Computed values

crystal, space group, functional, density [g cm⁻³], formation energy with respect to competing phases [meV per atom], cohesive energy E_c [eV atom⁻¹]
Rb2Zn3SiP4, Ibam, r2SCAN+rVV10, 3.90, -10, 3.07